When H_i in CuHg2AlS4 in I-4 (in the growth that favours it most) is calculated with r2SCAN with HSE06 band edges, the formation energy for E_F in the middle of the band gap is 1.04 eV. When ScMgRuPd in P4mm is calculated with r2SCAN, the zz component of the Pd electric-field-gradient tensor in its principal axis system is -4.84 ×10²¹ V/m², the (V_xx − V_yy)/V_zz at the Pd site is 0.00, the unsigned quadrupole coupling constant (QCC) of Pd is 77.3 MHz and the Pd NQR frequency ν_NQR (highest line) is 23.2 MHz. When Ta2Co on Si(111) is calculated with r2SCAN, the energy per unit interface area is 0.18 J m⁻². When BaYZn in P4/mmm is calculated with PET-MAD-S 1.6 (machine-learned potential), the ΔH_f is -0.1 eV per atom.